Calculated properties

SrCuSb (P4/nmm) / r²SCAN / unit cell volume (6 atoms) 154.0 Å³
MgCu₂S₂ (P3̄m1) / PBEsol+D3 / unit cell volume 73.59 Å³ / number of formula units Z 1
Sr₂Pb₂EuCu₃O₈ (P4/mmm) / r²SCAN / unit cell volume (16 atoms) 230.7 Å³
La₄CuAg₂In (R3̄m) / GGA-PBEsol / unit cell volume (hexagonal axes) 629.4 Å³ / number of atoms in the cell 24
MgCd₃Se₃Te (P3m1) / r²SCAN / unit cell volume 238.0 Å³ / number of formula units Z 1 / volume per atom 29.75 Å³
SrMgZn2Ge2 (P-3m1) / HSE / unit cell volume 126.7 Å³ / number of formula units Z 1
TiAl3 (P63/mmc) / EAM (force field) / unit cell volume (8 atoms) 135.5 Å³ / volume per atom 16.94 Å³
RbPt₄Si₄ (I4/m) / r²SCAN / unit cell volume 330.8 Å³ / number of formula units Z 2
PtGe (F4̄3m) / r²SCAN / unit cell volume 172.0 Å³ / number of atoms in the cell 8 / volume per atom 21.50 Å³
Ti2SiO6 (C222) / SevenNet-0+D3(BJ) (machine-learned potential) / unit cell volume 320.3 Å³ / number of formula units Z 2 / volume per atom 17.80 Å³
CsBaInTe₃ (C2/m) / LDA / unit cell volume (Z = 4) 987.4 Å³
Sr₂Co₂O₅ (Cm) / r2SCAN+U / unit cell volume (18 atoms) 249.7 Å³ / volume per atom 13.87 Å³
Co₄Ir₃ (P1̄) / r²SCAN / unit cell volume (14 atoms) 177.8 Å³
CsVSSe2 (P-1) / r²SCAN / unit cell volume 300.3 Å³ / number of atoms in the cell 10 / volume per atom 30.03 Å³
MnPtNi₆ (P4/mmm) / optB88-vdW / unit cell volume 93.81 Å³ / number of atoms in the cell 8
Co₂GaAs (P2₁) / SevenNet-l3i5 (machine-learned potential) / unit cell volume (8 atoms) 100.9 Å³ / volume per atom 12.61 Å³
(PCl3)(P4O10) (R3) / r2SCAN+D4 / unit cell volume (hexagonal axes) 1009 Å³ / number of atoms in the cell 54 / volume per atom 18.68 Å³
ordered LiCl₀.₇₅Br₀.₂₅ (C2/m) / GGA-PBE / unit cell volume 288.9 Å³ / number of atoms in the cell 16
HfAu₂Al (Fm3̄m) / PET-OMAD-S (machine-learned potential) / unit cell volume (Z = 4) 279.3 Å³ / volume per atom 17.46 Å³
Li3NiIr3Si (R-3m) / r²SCAN / unit cell volume (hexagonal axes, 24 atoms) 280.6 Å³ / volume per atom 11.69 Å³
LaRh₂PtB (P4/mmm) / r2SCAN+rVV10 / unit cell volume 78.49 Å³ / number of atoms in the cell 5
In₂GaAl₃Se₃S₃ (P31m) / r2SCAN+D3(BJ) / unit cell volume 296.1 Å³ / number of atoms in the cell 12
Rb2LaBiS4 (P2/m) / PBEsol+D3(BJ) / unit cell volume (8 atoms) 221.5 Å³
K2CdTe (Fm-3m) / r2SCAN+rVV10 / unit cell volume (Z = 4) 563.5 Å³
NiCo₂SiGe (P6̄m2) / LDA / unit cell volume 58.28 Å³ / number of atoms in the cell 5 / volume per atom 11.66 Å³
CuAlSiSe₄ (I4̄) / r²SCAN / unit cell volume 325.5 Å³ / number of formula units Z 2
Be2AlSbTe2 (P63mc) / r2SCAN+rVV10 / unit cell volume 889.2 Å³ / number of atoms in the cell 36
Cu₃Si₂ (R3̄m) / PET-OMat-S (machine-learned potential) / unit cell volume (hexagonal axes, 15 atoms) 188.8 Å³ / volume per atom 12.58 Å³
Ti₂Co (I4/mmm) / r²SCAN / unit cell volume 86.67 Å³ / number of atoms in the cell 6
Cs₂AuI (P4/mmm) / BEEF-vdW / unit cell volume (4 atoms) 197.7 Å³
Ba₄BiAsO₈ (Cmmm) / GGA-PBEsol / unit cell volume (Z = 2) 460.1 Å³
marcasite-type NiSe₂ (Pnnm) / PET-OMat-S (machine-learned potential) / unit cell volume (Z = 2) 108.5 Å³ / volume per atom 18.08 Å³